Pb4Ga4GeS12 (space group P-421c, #114) by LAK -> formation energy -0.8 eV/atom
Ba6SrZr(BO3)6 (space group R-3, #148), Nb(Zr) center by r2SCAN with HSE06 band edges (remark: further charges may be stable) -> emission width at 300 K (hole capture at charge 0) 0.78 eV